{"formula": "hafnium rhodium germanide Hf₄Rh₇Ge₆", "sg": "No. 229", "xc": "r2SCAN", "electric field gradient Vzz at Hf [×10²¹ V/m²]": 42.1, "Hf-site field-gradient asymmetry parameter": 0.00, "Hf quadrupolar coupling constant CQ (absolute value) [MHz]": 3432, "Hf NQR frequency ν_NQR (highest line) [MHz]": 736, "electric field gradient Vzz at Ge [×10²¹ V/m²]": 2.39, "Ge-site field-gradient asymmetry parameter": 0.00}
{"formula": "Ca₂BN₂Cl", "sg": "No. 62", "xc": "r2SCAN", "electric field gradient Vzz at B [×10²¹ V/m²]": -3.60, "B-site field-gradient asymmetry parameter": 0.03, "B quadrupolar coupling constant CQ (absolute value) [MHz]": 3.53, "B NQR frequency ν_NQR (highest line) [MHz]": 1.76, "electric field gradient Vzz at Cl [×10²¹ V/m²]": -1.72, "Cl-site field-gradient asymmetry parameter": 0.54}
{"formula": "Ir-Zn-Ga compound Ir₆ZnGa₅", "sg": "No. 71", "xc": "r2SCAN", "electric field gradient Vzz at Zn [×10²¹ V/m²]": 0.23, "Zn-site field-gradient asymmetry parameter": 0.37, "Zn quadrupolar coupling constant CQ (absolute value) [MHz]": 0.665, "Zn NQR frequency ν_NQR (highest line) [MHz]": 0.194}
{"formula": "Ba₆Co₂ON₆", "sg": "No. 148", "xc": "r2SCAN", "electric field gradient Vzz at N [×10²¹ V/m²]": -1.60, "N-site field-gradient asymmetry parameter": 0.48, "N quadrupolar coupling constant CQ (absolute value) [MHz]": 0.790, "N NQR frequency ν_NQR (highest line) [MHz]": 0.688}
{"formula": "V-Ni-Pd compound VNi₂Pd", "sg": "No. 139", "xc": "r2SCAN", "electric field gradient Vzz at V [×10²¹ V/m²]": 0.67, "V-site field-gradient asymmetry parameter": 0.48, "V quadrupolar coupling constant CQ (absolute value) [MHz]": 0.847, "V NQR frequency ν_NQR (highest line) [MHz]": 0.177, "electric field gradient Vzz at Ni [×10²¹ V/m²]": -0.19, "Ni-site field-gradient asymmetry parameter": 0.92}
{"formula": "Y-In-Ga compound Y₂In₃Ga₂", "sg": "No. 65", "xc": "r2SCAN", "electric field gradient Vzz at Y [×10²¹ V/m²]": -1.80, "Y-site field-gradient asymmetry parameter": 0.10, "electric field gradient Vzz at Ga [×10²¹ V/m²]": 5.14, "Ga-site field-gradient asymmetry parameter": 0.84, "Ga quadrupolar coupling constant CQ (absolute value) [MHz]": 21.3, "Ga NQR frequency ν_NQR (highest line) [MHz]": 11.8}
{"formula": "Mg-Zr-Fe compound MgZr₃Fe₈", "sg": "No. 160", "xc": "r2SCAN", "electric field gradient Vzz at Mg [×10²¹ V/m²]": 0.03}
{"formula": "Cr-Ni-Rh compound Cr₂Ni₅Rh", "sg": "No. 71", "xc": "r2SCAN", "electric field gradient Vzz at Rh [×10²¹ V/m²]": 5.80, "Rh-site field-gradient asymmetry parameter": 0.06}